First-principles data

| compound | symmetry | case | theory | result |
|---|---|---|---|---|
| RbTlSnI₄ | #107 | - | r2SCAN+rVV10 | electron density of states mass 0.71 m_e; effective density of conduction states at 300 K 1.5e+19 per cm³; distance to the next conduction band 0.00 eV; hole mass 0.12 m_e; hole density of states mass 0.44 m_e; effective density of valence states at 300 K 7.4e+18 per cm³ |
| Y₄AgAl₁₂ | #229 | - | r2SCAN | states at the Fermi level 0.33 per eV per atom |
| Na₂PbTcF₈ | #10 | - | r2SCAN | distance to the next valence band of its spin 0.06 eV |
| Sr₃LuRhO₆ | #167 | - | r2SCAN | quadrupole coupling size (Lu) 2796 MHz; highest NQR line (Lu) 599 MHz; field gradient Vzz (Rh) 2.77 ×10²¹ V/m²; field gradient's asymmetry (Rh) 0.00; field gradient Vzz (O) 7.73 ×10²¹ V/m²; field gradient's asymmetry (O) 0.13 |
| BiS2 | C2/m | +1.6% uniaxial strain along [001], other dimensions held | rev-vdW-DF2 | electron effective mass 0.39 m_e |
| ordered PtSe₁.₂Te₀.₈ | #156 | +0.75% uniaxial strain along [11-20] | rVV10 | lowest optical phonon at the zone centre (negative if imaginary) 20.24 cm⁻¹ |
| Li4SrPt | Pmma | - | r2SCAN | magnetic moment 0.00 μB/atom |
| Au₃Sn | #139 | - | r2SCAN | density 15.48 g/cm³; energy above competing phases 76 meV/atom; cohesive energy 3.34 eV/atom; states at Fermi level 0.25 per eV per atom |